Simulation summary

1. Co6PdPt3Ni4 (P1): EAM (force field) unit cell volume (14 atoms) 167.3 Å³
2. hcp Pd (P63/mmc, #194): optB88-vdW unit cell volume (2 atoms) 30.66 Å³, volume per atom 15.33 Å³
3. Ag2MgZrSeS3 (Pm, #6): PET-MAD-S 1.6 (machine-learned potential) cell volume 172.2 Å³, number of atoms in the cell 8, volume per atom 21.52 Å³
4. VH4 (Cccm): rev-vdW-DF2 conventional cell volume (Z = 4) 109.5 Å³, volume per atom 5.473 Å³
5. ZrSe3 (P21/m, #11): HSE06+D3 volume of the unit cell (8 atoms) 193.7 Å³, volume per atom 24.22 Å³
6. Mg3Rh2Cu (P4/mmm, #123): DFT-r2SCAN volume of the conventional unit cell (6 atoms) 89.15 Å³
7. NaCl-type SnAs: DFT-r2SCAN unit cell volume 190.3 Å³, number of atoms in the cell 8, volume per atom 23.79 Å³
8. MgSnN2 (P3m1): rMS-RPBEl unit cell volume (4 atoms) 57.83 Å³
9. Ru2HfGe2 (I4/mmm, #139): DFT-r2SCAN conventional cell volume (10 atoms) 164.2 Å³
10. ZrCo2Si2 (I4/mmm, #139): DFT-PBEsol unit-cell volume (10 atoms) 131.4 Å³
11. Ca3Y3MgTe8 (R-3m): r²SCAN+rVV10 volume of the conventional unit cell (hexagonal axes, 45 atoms) 1431 Å³
12. Sc2Au3P4 (P-1): r²SCAN+rVV10 conventional cell volume 1503 Å³, number of atoms in the cell 72